1. orthorhombic AtHfN (Pmmn): vdW-DF2 unit-cell volume (Z = 2) 163.3 Å³